compound & method & valence-band offset (FeP$_{2}$ minus BaTiO$_{3}$) [eV] & conduction-band offset (FeP$_{2}$ minus BaTiO$_{3}$) [eV] \\
\hline
Pnnm FeP$_{2}$(101)/Amm2 BaTiO$_{3}$(100) heterostructure & r²SCAN+rVV10 with HSE06 band edges & 2.01 & 0.11 \\